Calculated properties

| compound | space group | method | remark | result |
|---|---|---|---|---|
| tetragonal LiCu₂P₂ | I4/mmm, tetragonal | PBE | - | unit cell volume (Z = 2) 146.5 Å³ |
| ScGe | P21/m | PET-OMAD-S (machine-learned potential) | - | unit cell volume (4 atoms) 74.20 Å³ |
| YCoIn4 | Cmcm | r²SCAN | - | unit cell volume (24 atoms) 523.9 Å³; volume per atom 21.83 Å³ |
| orthorhombic CaVAsBr | Pmm2, orthorhombic | PET-OMat-S (machine-learned potential) | - | unit cell volume 103.0 Å³; number of atoms in the cell 4 |
| PtCo3Ge4 | Pm | PBEsol | - | unit cell volume (8 atoms) 108.7 Å³ |
| orthorhombic CuF₂ (cupric fluoride) | Cmce, orthorhombic | HSE06+D3(BJ) | - | unit cell volume (12 atoms) 137.9 Å³ |
| PbCd3Te4 | R3m | PBE | - | unit cell volume (hexagonal axes, 24 atoms) 938.1 Å³; volume per atom 39.09 Å³ |
| Mg2ZnHgS4 | P-42m | HSE06 | - | unit cell volume 181.7 Å³; number of formula units Z 1 |
| trigonal CsScW₂O₈ | P3̄m1, trigonal | r²SCAN | - | unit cell volume 240.6 Å³; number of formula units Z 1 |
| tetragonal ScRhAuSn | I4̄m2, tetragonal | BEEF-vdW | doubtful: it relaxed to a cell whose proportions differ from the given one's by over 8% | unit cell volume 148.8 Å³; number of formula units Z 2 |
| tetragonal Mg₄ZrPt₁₅ | P4/mmm, tetragonal | r²SCAN | - | unit cell volume (Z = 1) 307.4 Å³ |
| CaMnSb2 | P4/nmm | PBEsol | - | unit cell volume (Z = 2) 192.3 Å³; volume per atom 24.04 Å³ |
| rhombohedral CdZn₂As₂ | R3̄m, rhombohedral | r2SCAN+rVV10 | - | unit cell volume (hexagonal axes) 320.2 Å³; number of atoms in the cell 15 |
| YCu | Cmcm | PBEsol | - | unit cell volume (8 atoms) 166.0 Å³ |
| trigonal MoSTe | P3̄m1, trigonal | LDA | - | unit cell volume (6 atoms) 123.8 Å³ |
| tetragonal AgSc₂AsSe₂ | I4̄m2, tetragonal | LDA | - | unit cell volume (Z = 2) 312.5 Å³; volume per atom 26.04 Å³ |
| cubic PbFCl | F4̄3m, cubic | r²SCAN | - | unit cell volume (12 atoms) 279.7 Å³ |
| cubic YRhTe | F4̄3m, cubic | rev-vdW-DF2 | - | unit cell volume (Z = 4) 279.9 Å³ |
| orthorhombic YBi₅ | Cmmm, orthorhombic | r2SCAN+rVV10 | - | unit cell volume (Z = 2) 365.4 Å³ |
| monoclinic MnCoPt₂Ni₂ | P2/m, monoclinic | PBEsol | - | unit cell volume 74.59 Å³; number of formula units Z 1 |
| orthorhombic V₁₁Mn | Immm, orthorhombic | r²SCAN | - | unit cell volume 310.8 Å³; number of formula units Z 2 |
| MgIrP | P21/c | r²SCAN | - | unit cell volume (Z = 4) 185.7 Å³ |
| orthorhombic SrV₂F₆ | Fddd, orthorhombic | r²SCAN | - | unit cell volume 1061 Å³; number of atoms in the cell 72 |
| chalcopyrite cadmium germanium arsenide | - | SCAN | - | unit cell volume 402.2 Å³; number of formula units Z 4; volume per atom 25.14 Å³ |
| ZrTa4C5 | C2/m | r²SCAN | - | unit cell volume 228.8 Å³; number of atoms in the cell 20 |
| ScAlN2 | C2/m | PBE | - | unit cell volume 161.7 Å³; number of atoms in the cell 16 |
| hexagonal Mn₂Si | P6̄2m, hexagonal | r²SCAN | - | unit cell volume 117.2 Å³; number of atoms in the cell 9 |
| orthorhombic MnCo₂Al₈ | Cmmm, orthorhombic | r²SCAN | - | unit cell volume (Z = 2) 358.8 Å³ |
| orthorhombic KGa₂(N₃)N₂ | Cmc2₁, orthorhombic | r²SCAN | - | unit cell volume 1294 Å³; number of atoms in the cell 96 |
| rhombohedral ordered Mg₀.₅Cd₀.₅Se₀.₅Te₀.₅ | R3m, rhombohedral | HSE06 | - | unit cell volume (hexagonal axes, 12 atoms) 369.9 Å³ |
| Ca4Al6O12S | I-43m | r²SCAN | - | unit cell volume 734.6 Å³; number of atoms in the cell 46 |
| Mg2SiO4 | Pbam | rigid-ion Morse (force field) | - | unit cell volume (Z = 2) 131.1 Å³ |